DFT results

PBE gives MgSb2O6 (#65) a volume of the conventional unit cell (Z = 4) of 426.0 Å³.
r2SCAN predicts that YSc2In3TeS5 (#8) has a unit-cell volume of 646.8 Å³, a number of formula units Z of 2 and a volume per atom of 26.95 Å³.
HSE06 gives Nb2CN (Amm2) a cell volume of 279.5 Å³ and a number of atoms in the cell of 24.
r2SCAN+U gives LiVRe2O6 (#146) a cell volume V (hexagonal axes, Z = 3) of 309.3 Å³.